Calculations on CuAuGaAlTe4 (space group I-4) (temperature: 600, bands: hse06, doping: 19) with r2SCAN's bands fitted to HSE06's (with spin-orbit coupling) yield a HSE06+SOC band gap of the bands used (negative for band overlap) of 0.54 eV.
With r2SCAN, we obtain for AgAlSSe(110) (space group I2₁2₁2₁) (S-terminated, with AgAl beneath, from the bulk band edges) a surface electron affinity of 4.06 eV.
Calculations on Y3MnGaS7 (space group P63) with r2SCAN yield a ΔE_f of -1.86 eV atom⁻¹.
Calculations on Cs₂I₄InK (space group P2/m) with r2SCAN+rVV10 yield a minimum indium–iodine bond distance d_min of 3.52 Å, a minimum potassium–iodine bond distance d_min of 3.52 Å and a minimum cesium–iodine bond distance d_min of 3.80 Å.
Calculations on carbon diselenide (space group P4₂/mnm) (pressure: 0.5 GPa, input structure: P42/mnm) with G0W0+BSE yield an E_b^exc of the direct-exciton ground state of 1.620 eV and a lowest bright exciton energy of 2.737 eV.
Calculations on delta-aluminum hydroxide with r2SCAN yield a specific heat at constant volume at 298 K of 1.06 J g⁻¹ K⁻¹.
With r2SCAN, we obtain for CuFeRhS4 (space group P4122) a copper electric field gradient (V_zz) of -0.68 ×10²¹ V/m², a copper electric field gradient (EFG) asymmetry parameter of 0.67, a size of the Cu NMR quadrupolar coupling C_Q of 3.61 MHz, a Cu NQR frequency ν_NQR (highest line) of 1.93 MHz, an iron electric field gradient (V_zz) of -13.3 ×10²¹ V/m² and an iron electric field gradient (EFG) asymmetry parameter of 0.01.
With r2SCAN, we obtain for CIn₂Sn (space group P6₃/mmc) a density of states N(E) averaged over approximately E_F ± 0.2 eV of 0.223 states/eV per atom.